Simulation summary

Q: What does PET-OMat-S (machine-learned potential) give for Ga2CoIr2FeMn2 (space group #115)?
A: The conventional cell volume is 103.6 Å³ and the number of atoms in the cell is 8.

Q: What does DFT (r2SCAN) give for In3Ga2As5 (space group R3m)?
A: The unit-cell volume (hexagonal axes) is 786.1 Å³ and the number of formula units Z is 3.

Task: estimate the r²SCAN+rVV10 result for LiSr2AuP2 (space group P-6m2).
Answer: conventional cell volume 134.3 Å³ and number of formula units Z 1

Q: What does CHGNet 0.3.0 (machine-learned potential) give for V3TiO8 (space group #12)?
A: The unit cell volume (24 atoms) is 249.8 Å³.

Task: estimate the DFT-LDA result for rock-salt NaF.
Answer: unit cell volume 92.55 Å³ and number of formula units Z 4

Task: estimate the MACE-MPA-0 (machine-learned potential) result for CrTa4 (space group #166).
Answer: cell volume (hexagonal axes) 250.7 Å³ and number of atoms in the cell 15

Task: estimate the DFT (r2SCAN) result for LaYCo3 (space group Cmcm).
Answer: volume of the conventional unit cell (Z = 4) 401.4 Å³ and volume per atom 20.07 Å³

Q: What does r²SCAN+D3(BJ)-ATM give for Zr3Te2 (space group #139)?
A: The unit cell volume is 257.1 Å³, the number of formula units Z is 2 and the volume per atom is 25.71 Å³.

Task: estimate the GFN1-xTB (tight binding) result for Sn5Si3 (space group #115).
Answer: unit cell volume (8 atoms) 230.3 Å³ and volume per atom 28.79 Å³

Q: What does EAM (force field) give for Mg2Pd (space group P6222) (remark: doubtful: it relaxed to a cell whose proportions differ from the given one's by over 8%)?
A: The unit cell volume is 368.2 Å³ and the number of atoms in the cell is 18.

Task: estimate the MACE-MPA-0 (machine-learned potential) result for LuFeSi (space group P4/nmm).
Answer: conventional cell volume (Z = 2) 101.6 Å³

Task: estimate the DFT (PBEsol) result for Au5Ta (space group #12).
Answer: cell volume (Z = 2) 205.5 Å³

Task: estimate the DFT (r2SCAN) result for Pt8Ni8B (space group #139).
Answer: volume of the conventional unit cell 432.8 Å³, number of formula units Z 2 and volume per atom 12.73 Å³

Task: estimate the GFN1-xTB (tight binding) result for anatase (TiO2).
Answer: unit cell volume (12 atoms) 122.1 Å³

Task: estimate the r²SCAN+rVV10 result for Mn2CoK2S4 (space group #21).
Answer: unit cell volume (Z = 2) 398.9 Å³

Q: What does DFT (PBEsol) give for Cs3P2BrCl8 (space group #12)?
A: The unit-cell volume is 824.8 Å³ and the number of atoms in the cell is 28.